First-principles data

We ran r2SCAN on a random alloy of Sr1.5Ba0.5ZnWO6 [Fm-3m, no. 225] (remark: The cell didn't keep the structure that is given, since the atoms of one kind of site moved 0.25 Å together, so its values are those of a distorted form) and found that its energy of mixing is -1.9 meV/atom, its regular-solution interaction parameter is -0.051 eV per shared site, its ρ_calc is 7.11 g/cm3 and its excess volume over the linear Vegard interpolation between end members is -0.1 %.

We ran r2SCAN on a random alloy of Ni0.25Ir0.75Ge [Pnma, no. 62] and found that its energy of mixing is -22.4 meV/atom, its regular-solution interaction parameter is -0.239 eV per shared site, its ρ_calc is 12.74 g/cm3 and its excess volume over the linear Vegard interpolation between end members is 0.4 %.

When a random alloy of Co2Mn0.75V0.25Al [Fm-3m, no. 225] is calculated with r2SCAN, the energy of mixing is -24.5 meV/atom, the regular-solution interaction parameter is -0.522 eV per shared site, the net magnetic spin moment μ_spin is 0.88 μB/atom, the ρ_calc is 7.20 g/cm3 and the excess volume over the linear Vegard interpolation between end members is 0.3 %.

We ran r2SCAN on a random alloy of Nb1.5Cr1.5B4 [Immm, no. 71] and found that its energy of mixing is 75.7 meV/atom, its regular-solution interaction parameter is 0.707 eV per shared site, its ρ_calc is 6.52 g/cm3 and its excess volume over the linear Vegard interpolation between end members is 2.2 %.

When a random alloy of Zr5Ge0.75Ga2.25 [P63/mcm] is calculated with r2SCAN, the energy of mixing is -10.2 meV/atom, the regular-solution interaction parameter is -0.144 eV per shared site, the net magnetic spin moment μ_spin is 0.05 μB/atom, the ρ_calc is 6.84 g/cm3 and the excess volume over the linear Vegard interpolation between end members is -0.2 %.

When a random alloy of Fe0.062Se0.938O2 [P4_2/mbc, no. 135] is calculated with r2SCAN+rVV10 (remark: The cell didn't keep the structure that is given, since its atoms moved up to 1.2 Å from their sites and it was strained by 5%, so its values are those of a distorted form), the energy of mixing is 31.1 meV/atom, the regular-solution interaction parameter is 1.591 eV per shared site, the net magnetic spin moment μ_spin is 0.08 μB/atom, the ρ_calc is 4.21 g/cm3 and the excess volume over the linear Vegard interpolation between end members is 1.6 %.

We ran r2SCAN+rVV10 on a random alloy of Bi2Te2Se0.733S0.267 [R-3m, no. 166] and found that its energy of mixing is 1.5 meV/atom, its regular-solution interaction parameter is 0.039 eV per shared site, its ρ_calc is 7.52 g/cm3 and its excess volume over the linear Vegard interpolation between end members is -0.2 %.

We ran r2SCAN on a random alloy of Sr4Hf2.714Ti0.286O10 [I4/mmm, no. 139] and found that its energy of mixing is -8.9 meV/atom, its regular-solution interaction parameter is -0.588 eV per shared site, its ρ_calc is 6.94 g/cm3 and its excess volume over the linear Vegard interpolation between end members is -0.7 %.

When a random alloy of Ca4Bi1.467P0.533O [I4/mmm, no. 139] is calculated with r2SCAN+rVV10, the energy of mixing is 14.2 meV/atom, the regular-solution interaction parameter is 0.254 eV per shared site, the ρ_calc is 4.75 g/cm3 and the excess volume over the linear Vegard interpolation between end members is 0.5 %.

When a random alloy of Ce0.514Zr0.486O2 [Fm-3m, no. 225] is calculated with r2SCAN, the energy of mixing is 28.0 meV/atom, the regular-solution interaction parameter is 0.336 eV per shared site, the ρ_calc is 6.62 g/cm3 and the excess volume over the linear Vegard interpolation between end members is 1.7 %.

We ran r2SCAN+rVV10 on a random alloy of MgSe0.375Te0.625 [P6_3mc, no. 186] and found that its energy of mixing is 14.7 meV/atom, its regular-solution interaction parameter is 0.126 eV per shared site, its ρ_calc is 3.65 g/cm3 and its excess volume over the linear Vegard interpolation between end members is -0.2 %.

When a random alloy of Ga0.244In0.756As [F-43m, no. 216] is calculated with r2SCAN+rVV10, the energy of mixing is 12.3 meV/atom, the regular-solution interaction parameter is 0.133 eV per shared site, the ρ_calc is 5.57 g/cm3 and the excess volume over the linear Vegard interpolation between end members is -0.1 %.